## NbAg4 in No. 87, (001) in-plane biaxial strain of -2%
PBEsol+DMFT results
γ_el: 15.185 mJ/(mol K²)

## Co2B in No. 140, (100) surface plane, 9.8 Å slab
PBEsol+DMFT results
γ_el: 38.79 mJ/(mol K²)